Q: What does r2SCAN with HSE06 band edges give for a Te_As center in AuGeAs in C2 (under the most favorable growth conditions for the defect)?
A: The formation energy at the VBM for charge state +1 is 0.23 eV and the formation energy at the VBM for charge state 0 is 0.68 eV.

Q: What does r2SCAN with HSE06 band edges give for La on Ca's site in Sr2CaO3 in P-3m1 (in the growth that favours it most) (remark: further charges may be stable)?
A: The formation energy at the VBM for charge state +1 is -4.13 eV and the formation energy at the VBM for charge state 0 is 0.72 eV.

Q: What does r2SCAN with HSE06 band edges give for a Ca_i center in Ca2ZnN2 in I4/mmm (under the most favorable growth conditions for the defect) (remark: further charges may be stable)?
A: The formation energy at the VBM for charge state +2 is 1.69 eV, the formation energy at the VBM for charge state +1 is 2.37 eV and the formation energy at the VBM for charge state 0 is 3.84 eV.

Task: estimate the r2SCAN with HSE06 band edges result for a N_Se center in ordered AgGaSe0.5S1.5 in C2 (under the most favorable growth conditions for the defect).
Answer: formation energy at the VBM for charge state +1 3.74 eV, formation energy at the VBM for charge state 0 2.92 eV and formation energy at the VBM for charge state -1 3.50 eV

Task: estimate the r2SCAN+rVV10 with HSE06 band edges result for Se on Hg's site in Hg3Se2Cl2 in I213 (in the growth that favours it most) (remark: further charges may be stable).
Answer: formation energy at the VBM for charge state +2 -0.79 eV, formation energy at the VBM for charge state +1 0.18 eV, formation energy at the VBM for charge state 0 1.44 eV, formation energy at the VBM for charge state -1 3.46 eV and formation energy at the VBM for charge state -2 5.41 eV

Task: estimate the r2SCAN+rVV10 with HSE06 band edges result for an Al_Se center in MgAl2Se4 in R-3m (Wyckoff 6c, x = 0, y = 0, z = 0.12, in the chemical potential limit that most favors the defect) (remark: further charges may be stable).
Answer: formation energy at the VBM for charge state +1 1.64 eV, formation energy at the VBM for charge state -1 3.86 eV, formation energy at the VBM for charge state -2 6.01 eV and formation energy at the VBM for charge state -3 8.49 eV

Q: What does r2SCAN+rVV10 with HSE06 band edges give for Ti on Ta's site in Ag3TaS4 in P-43m (in the growth that favours it most) (remark: further charges may be stable)?
A: The formation energy at the VBM for charge state 0 is 1.13 eV and the formation energy at the VBM for charge state -1 is 1.53 eV.

Task: estimate the r2SCAN+rVV10 with HSE06 band edges result for a F_Se center in Sb2TeSe2 in R3m (3a site at x = 0, y = 0, z = 0.83, growth conditions giving the lowest defect formation energy).
Answer: formation energy at the VBM for charge state +1 0.68 eV

Q: What does r2SCAN+rVV10 with HSE06 band edges give for a V_In center in ScInS3 in Cmc2_1 (under the most favorable growth conditions for the defect)?
A: The formation energy at the VBM for charge state -3 is 6.15 eV.

Task: estimate the r2SCAN with HSE06 band edges result for La on Sr's site in Aurivillius-phase SrBi2Ta2O9 in Cmc21 (in the growth that favours it most) (remark: further charges may be stable).
Answer: formation energy at the VBM for charge state +1 -2.96 eV and formation energy at the VBM for charge state 0 0.79 eV

Q: What does r2SCAN with HSE06 band edges give for an O_F center in perovskite KMgF3 in Pm-3m (under the most favorable growth conditions for the defect)?
A: The formation energy at the VBM for charge state 0 is 1.57 eV and the formation energy at the VBM for charge state -1 is 6.55 eV.

Q: What does r2SCAN with HSE06 band edges give for a Fe_Ta center in Y3TaO7 in C222_1 (under the most favorable growth conditions for the defect) (remark: further charges may be stable)?
A: The formation energy at the VBM for charge state -1 is 2.70 eV, the formation energy at the VBM for charge state -2 is 4.78 eV and the formation energy at the VBM for charge state -3 is 8.76 eV.